* triclinic Ga$_{2}$SnVO$_{4}$ [#1]: r2SCAN+U+rVV10 magnetic moment per formula unit 0.00 μB
* NaYMn3O8 [P3m1]: r2SCAN (remark: another spin order may be lower) magnetic moment 9.00 μB per formula unit
* cubic Ge$_{20}$Si$_{3}$ [#223]: HSE06 magnetic moment per formula unit 0.00 μB
* monoclinic La$_{2}$Ni$_{2}$O$_{5}$ [#15]: HSE06 (remark: other calculations of this phase find no net moment) net moment 2.00 μB/formula unit
* rhombohedral InAlSiO$_{4}$ [#161]: r2SCAN total spin moment per formula unit 0.00 μB
* CaFeO2 [Cmmm]: PBE (remark: not the ground state) total magnetic moment 0.00 μB per formula unit
* rhombohedral MgHgO$_{2}$ [#166]: HSE06 total magnetic moment 0.00 μB per formula unit
* orthorhombic V$_{5}$B$_{6}$ [#65]: r2SCAN total magnetic moment 0.00 μB per formula unit